First-principles data

intermetallic TiMn<sub>3</sub> in #8 by r²SCAN => atomisation energy per atom 3.67 eV atom⁻¹, electronic density of states at the Fermi level N(E<sub>F</sub>) 0.60 per eV per atom, unrenormalised electronic heat capacity coefficient 5.64 mJ/(mol K²), crystallographic density D<sub>x</sub> 6.25 g/cc
intermetallic In<sub>5</sub>Ga<sub>2</sub>Sn<sub>2</sub> in #12 by r²SCAN => atomisation energy per atom 2.63 eV atom⁻¹, electronic density of states at the Fermi level N(E<sub>F</sub>) 0.34 per eV per atom, unrenormalised electronic heat capacity coefficient 7.11 mJ/(mol K²), crystallographic density D<sub>x</sub> 6.72 g/cc, formation energy per atom including spin-orbit coupling 0.060 eV atom⁻¹
intermetallic CaIn<sub>2</sub>Ga<sub>4</sub> in #63 by r²SCAN => atomisation energy per atom 2.88 eV atom⁻¹, electronic density of states at the Fermi level N(E<sub>F</sub>) 0.28 per eV per atom, unrenormalised electronic heat capacity coefficient 4.55 mJ/(mol K²), crystallographic density D<sub>x</sub> 5.83 g/cc
BiNpN (bismuth neptunium nitride) in #129 by r²SCAN => atomisation energy per atom 4.90 eV atom⁻¹, electronic density of states at the Fermi level N(E<sub>F</sub>) 0.55 per eV per atom, unrenormalised electronic heat capacity coefficient 3.90 mJ/(mol K²), crystallographic density D<sub>x</sub> 11.6 g/cc
Cr6Rh5Ir in Immm by r²SCAN => atomisation energy per atom 4.77 eV atom⁻¹, electronic density of states at the Fermi level N(E<sub>F</sub>) 1.05 per eV per atom, unrenormalised electronic heat capacity coefficient 29.8 mJ/(mol K²), crystallographic density D<sub>x</sub> 10.36 g/cc, formation energy per atom including spin-orbit coupling -0.164 eV atom⁻¹
intermetallic Mn<sub>2</sub>Hg<sub>5</sub> in #127 by r²SCAN => atomisation energy per atom 1.23 eV atom⁻¹, electronic density of states at the Fermi level N(E<sub>F</sub>) 0.37 per eV per atom, unrenormalised electronic heat capacity coefficient 6.09 mJ/(mol K²), crystallographic density D<sub>x</sub> 12.61 g/cc, formation energy per atom including spin-orbit coupling -0.019 eV atom⁻¹; vs observed: density = 13 g/cm³ (Mn2Hg5 type, X-ray density from lattice parameters), formation enthalpy = -32.2 kJ/mol
CeYbPo<sub>3</sub> in #63 by r2SCAN+rVV10 => atomisation energy per atom 4.07 eV atom⁻¹, electronic density of states at the Fermi level N(E<sub>F</sub>) 1.19 per eV per atom, unrenormalised electronic heat capacity coefficient 14.00 mJ/(mol K²), crystallographic density D<sub>x</sub> 8.87 g/cc
intermetallic BaCa<sub>2</sub> in #12 by r²SCAN => atomisation energy per atom 2.07 eV atom⁻¹, electronic density of states at the Fermi level N(E<sub>F</sub>) 0.65 per eV per atom, unrenormalised electronic heat capacity coefficient 4.62 mJ/(mol K²), crystallographic density D<sub>x</sub> 2.39 g/cc